Simulation summary

Within r²SCAN, CdAl5Sr4 (#38) is found to have a volume of the unit cell (Z = 2) of 601.3 Å³ and a volume per atom of 30.07 Å³.
Ba2SrBi6Ta6O27 (Immm) was studied in r²SCAN, where its volume of the unit cell (84 atoms) equals 1146 Å³.
Within r²SCAN, W3Te4 (#176) is found to have a volume of the unit cell of 342.8 Å³ and a number of formula units Z of 2.
IrP2 (#14) was studied in N12, where its volume of the unit cell (12 atoms) equals 176.9 Å³ and its volume per atom equals 14.74 Å³.
Bi3SbIn4O12 (#6) was studied in HSE, where its volume of the unit cell equals 272.2 Å³, its number of formula units Z equals 1 and its volume per atom equals 13.61 Å³.
Within PET-OMat-S (machine-learned potential), MnZn2N3 (Cmc21) (remark: not the ground state) is found to have a volume of the unit cell (Z = 4) of 275.7 Å³ and a volume per atom of 11.49 Å³.
LiBaLaTeO6 (F-43m) was studied in SevenNet-l3i5 (machine-learned potential), where its volume of the unit cell (Z = 4) equals 529.6 Å³ and its volume per atom equals 13.24 Å³.
Ga6VNb (#12) was studied in GGA-PBE, where its volume of the unit cell (Z = 2) equals 249.4 Å³.
Within LDA, Al2In3P3As2 (#160) is found to have a volume of the unit cell (hexagonal axes, 30 atoms) of 716.0 Å³ and a volume per atom of 23.87 Å³.
Hf5Sc2O13 (#12) was studied in GGA-PBE, where its volume of the unit cell (Z = 2) equals 565.6 Å³.
Within r²SCAN, AuScS2 (R-3m) is found to have a volume of the unit cell (hexagonal axes) of 273.0 Å³, a number of atoms in the cell of 12 and a volume per atom of 22.75 Å³.
Within PET-MAD-S 1.6 (machine-learned potential), Al2RuTi (#119) is found to have a volume of the unit cell (8 atoms) of 115.3 Å³.
Within PW91, hcp Cd (P63/mmc) is found to have a volume of the unit cell (2 atoms) of 45.44 Å³.
CsCN5O2 (#9) was studied in HSE, where its volume of the unit cell equals 642.1 Å³ and its number of atoms in the cell equals 36.
Within HSE, TaAg3Te4 (#215) is found to have a volume of the unit cell (8 atoms) of 276.4 Å³.
WMoSiGe3 (Cm) was studied in GGA-PBEsol, where its volume of the unit cell equals 173.7 Å³ and its number of atoms in the cell equals 12.
Within r2SCAN+rVV10, BiRbS2 (#166) is found to have a volume of the unit cell (hexagonal axes) of 339.8 Å³ and a number of atoms in the cell of 12.
PdFe2Br8 (#12) was studied in r2SCAN+U+rVV10, where its volume of the unit cell equals 674.5 Å³ and its number of atoms in the cell equals 22.
ZrHf3O8 (#115) was studied in GGA-PBE, where its volume of the unit cell equals 135.6 Å³ and its number of atoms in the cell equals 12.
Within r2SCAN+rVV10, Rb2Mg5Sb4 (Cmcm) is found to have a volume of the unit cell of 1334 Å³ and a number of atoms in the cell of 44.
Within r²SCAN, Rh6Zr5Hf (#12) is found to have a volume of the unit cell of 431.0 Å³ and a number of atoms in the cell of 24.
PtNa2S2 (#36) was studied in HSEsol, where its volume of the unit cell equals 393.8 Å³ and its number of atoms in the cell equals 20.
BaCoO2 (P3121) was studied in rigid-ion Morse (force field), where its volume of the unit cell (12 atoms) equals 207.5 Å³.
Y3GaC (Imma) was studied in r²SCAN, where its volume of the unit cell (20 atoms) equals 454.8 Å³.